FeCoSn$_{2}$ (P2/m, no. 10); DFT (r2SCAN); unit-cell volume (Z = 3) 212.3 Å³; volume per atom 17.69 Å³
BaZnO (P4/nmm, no. 129); DFT (r2SCAN); unit-cell volume 120.3 Å³; number of formula units Z 2; volume per atom 20.05 Å³
Mn$_{2}$FeCo (P4/mmm, no. 123); DFT (r2SCAN); unit-cell volume (Z = 1) 50.12 Å³
Ba3Ni2O5 (Cmme); r²SCAN+U; unit-cell volume (40 atoms) 684.8 Å³
zinc-blende CdSe (F-43m); OFR2; unit-cell volume (8 atoms) 225.6 Å³; volume per atom 28.20 Å³
Cs3La2US6 (C2/m, no. 12); r²SCAN+rVV10; unit-cell volume 760.8 Å³; number of formula units Z 2; volume per atom 31.70 Å³
NiHgF$_{6}$ (R-3, no. 148); WC; unit-cell volume (hexagonal axes, Z = 3) 284.1 Å³
Eu$_{2}$MgZnAl$_{6}$ (C222, no. 21); HISS; unit-cell volume 437.7 Å³; number of atoms in the cell 20
copper germanium sulfide (Cmc2$_{1}$, no. 36); hybrid DFT (HSE06); unit-cell volume (24 atoms) 447.8 Å³; volume per atom 18.66 Å³
Zr9C2N4 (P-3c1); DFT (r2SCAN); unit-cell volume 443.4 Å³; number of atoms in the cell 30
Ti$_{2}$V$_{3}$C$_{4}$ (C2/m, no. 12); r²SCAN+D3(BJ); unit-cell volume (18 atoms) 182.0 Å³; volume per atom 10.11 Å³
V$_{7}$Ru$_{5}$Pd$_{4}$ (P4mm, no. 99); DFT (r2SCAN); unit-cell volume (16 atoms) 222.6 Å³
Na$_{4}$EuSi$_{2}$Te$_{6}$ (C2, no. 5); DFT-PBE; unit-cell volume (Z = 2) 836.2 Å³
Ba$_{12}$PtAu$_{6}$ (R-3, no. 148); r²SCAN+rVV10; unit-cell volume (hexagonal axes, Z = 3) 2408 Å³
C$_{3}$H$_{6}$S (P2$_{1}$/c, no. 14); rVV10; unit-cell volume (Z = 4) 393.9 Å³
Pb$_{2}$ZnSn$_{2}$S$_{5}$ (R-3m, no. 166); DFT (r2SCAN); unit-cell volume (hexagonal axes, 30 atoms) 706.9 Å³
CdZnS2 (Cm); Stillinger-Weber (force field); unit-cell volume 354.3 Å³; number of atoms in the cell 16
PdFe3 (Fm-3m); DFT-PBEsol; unit-cell volume (Z = 4) 198.7 Å³
lanthanum cobaltite (R-3c, no. 167); hybrid DFT (HSE06); unit-cell volume (hexagonal axes) 326.4 Å³; number of atoms in the cell 30
GeZr4O10 (I4/mmm); DFT-PBEsol; unit-cell volume (30 atoms) 317.0 Å³
TiSi$_{2}$C$_{3}$ (P3m1, no. 156); PET-OMAD-S+D3(BJ) (machine-learned potential); unit-cell volume 65.85 Å³; number of formula units Z 1
Li$_{2}$Ga$_{2}$Se$_{3}$S (C2, no. 5); PET-MAD-S 1.6+D3(BJ) (machine-learned potential); unit-cell volume (16 atoms) 351.9 Å³
AlSeBr (P3m1, no. 156); r²SCAN+D4; unit-cell volume (3 atoms) 82.77 Å³; volume per atom 27.59 Å³
KNCO (R3m); hybrid DFT (HSE06); unit-cell volume (hexagonal axes) 244.8 Å³; number of atoms in the cell 12